orthorhombic MgCuAl3 intermetallic (Pnma) by r2SCAN meta-GGA => avg. Bader charge (Mg) 1.51 e, avg. Bader charge (Cu) -3.17 e, avg. Bader charge (Al) 0.55 e
BiTaF8 (P21/m) by r2SCAN+rVV10 => avg. Bader charge (Bi) 2.31 e, avg. Bader charge (Ta) 3.29 e, avg. Bader charge (F) -0.70 e
Ti4GaAl (P4/mmm) by r2SCAN meta-GGA => avg. Bader charge (Ga) -1.26 e, avg. Bader charge (Al) -1.03 e
orthorhombic Hf3Cr2Ga6 intermetallic (Pmmn) by r2SCAN meta-GGA => avg. Bader charge (Hf) 1.35 e, avg. Bader charge (Cr) 0.32 e, avg. Bader charge (Ga) -0.78 e
orthorhombic strontium terbium aluminum oxide (SrTbAl3O7) (Cmm2) by r2SCAN meta-GGA => avg. Bader charge (Sr) 1.65 e, avg. Bader charge (Tb) 2.26 e, avg. Bader charge (Al) 2.55 e, avg. Bader charge (O) -1.65 e
szmikite (MnSO4·H2O) by r2SCAN+U => avg. Bader charge (Mn) 1.63 e, avg. Bader charge (H) 0.65 e, avg. Bader charge (S) 4.10 e, avg. Bader charge (O) -1.41 e
triclinic C14H14O3 (P-1) by r2SCAN+rVV10 => avg. Bader charge (C) 0.13 e, avg. Bader charge (H) 0.13 e, avg. Bader charge (O) -1.21 e
orthorhombic Ag2TiGeO5 (Cmc21) by r2SCAN meta-GGA => avg. Bader charge (Ag) 0.65 e, avg. Bader charge (Ti) 2.30 e, avg. Bader charge (Ge) 2.48 e, avg. Bader charge (O) -1.22 e
hexagonal VCoGa intermetallic (P-62m) by r2SCAN meta-GGA => avg. Bader charge (V) 0.94 e, avg. Bader charge (Co) -0.73 e, avg. Bader charge (Ga) -0.21 e
monoclinic BaBi2 intermetallic (C2/m) by r2SCAN+rVV10 => avg. Bader charge (Ba) 1.26 e, avg. Bader charge (Bi) -0.63 e
BiGaRuO6 (P42nm) by r2SCAN meta-GGA => avg. Bader charge (Bi) 2.49 e, avg. Bader charge (Ga) 2.04 e, avg. Bader charge (Ru) 2.02 e, avg. Bader charge (O) -1.09 e
Ba2SrHf2O7 (I4/mmm) by r2SCAN meta-GGA => avg. Bader charge (Ba) 1.54 e, avg. Bader charge (Sr) 1.65 e, avg. Bader charge (Hf) 2.67 e, avg. Bader charge (O) -1.44 e